Computed values

We ran r2SCAN on MoCoNi3 in Cm and found that its molybdenum 4d density of states at the Fermi energy per eV per molybdenum atom is 0.64, its cobalt 3d density of states at the Fermi energy per eV per cobalt atom is 1.04 and its nickel 3d density of states at the Fermi energy per eV per nickel atom is 0.73.
When SrSbS2I in P21/m is calculated with r2SCAN+rVV10 shifted to the HSE06 gap, the refractive index n (λ → ∞) is 2.40, the ion-clamped dielectric constant is 5.74, the refractive index at 589 nm is 2.64, the static electronic birefringence is 0.477, the refractive-index anisotropy at 589 nm is 0.780 and the photon energy at which the direct absorption coefficient reaches 1 μm⁻¹ is 2.80 eV.
When NiAs-type AlAs in P63/mmc (at 300 K) is calculated with r2SCAN, the 50% quantile of the κ_L-weighted phonon frequency distribution is 96 cm⁻¹ and the 90% quantile of the κ_L-weighted phonon frequency distribution is 219 cm⁻¹.
When BaCaPdSi3 in Fmmm is calculated with r2SCAN, the Ca quadrupolar coupling magnitude is 1.21 MHz, the position of the highest-frequency peak in the calcium NQR spectrum is 0.260 MHz, the principal EFG component V_zz at the Pd site is 12.8 ×10²¹ V/m², the η_Q(Pd) is 0.29, the Pd quadrupolar coupling magnitude is 204 MHz and the position of the highest-frequency peak in the palladium NQR spectrum is 60.3 MHz.
We ran MACE-MPA-0 (machine-learned potential) on ordered Y2Se0.5Te2.5 in C2/m (+2.4% biaxial strain in the (010) plane) and found that its volume per atom is 35.8 A^3/atom.
We ran r2SCAN+rVV10 on BiInS2 in P21/m and found that its volume per atom is 26.4 A^3/atom.
When B20 MnSi is calculated with Meep, on r2SCAN, the photomask dense-line image contrast is 97.1 % and the mask-induced best-focus difference between two pitches is 5.8 nm.
We ran HSE06 on ZnInGaSe3S in P1 and found that its calculated smallest direct band-gap energy E_g,dir is 2.41 eV and its calculated fundamental gap including spin–orbit effects is 2.31 eV.
We ran r2SCAN+rVV10 shifted to the HSE06 gap on KPuBr5 in C2/c and found that its calculated absorption threshold measured from the band-gap energy is 0.12 eV, its photon energy at which the direct absorption coefficient reaches 10 μm⁻¹ is 2.84 eV, its α_dir(589 nm) is 3.4 per μm and its ideal solar cell efficiency for a 0.5 μm thick absorber with direct absorption only is 19.9 %.
When RbBaPO4 in Pnma is calculated with r2SCAN, the elastic constant C11 is 96.4 GPa, the elastic constant C12 is 40.5 GPa, the elastic constant C13 is 36.8 GPa, the elastic constant C22 is 108 GPa, the elastic constant C23 is 40.4 GPa and the elastic constant C33 is 95.8 GPa.
We ran r2SCAN+rVV10 shifted to the HSE06 gap on TlAuUSe3 in Cmcm and found that its refractive index n (λ → ∞) is 2.88, its ion-clamped dielectric constant is 8.29, its refractive index at 589 nm is 3.39, its static electronic birefringence is 0.181, its refractive-index anisotropy at 589 nm is 0.518 and its photon energy at which the direct absorption coefficient reaches 1 μm⁻¹ is 2.05 eV.
When the (100) surface of LiBa2ReN4 in P21/m (ending in 2 N over Ba) is calculated with r2SCAN, the surface energy is 0.87 J/m2.